Calculations on VW2MoSi8 (Cmmm) with DFT (r2SCAN) yield an electron-phonon coupling constant λ of 0.196 and an electrons' mean free path at 300 K of 11.32 nm.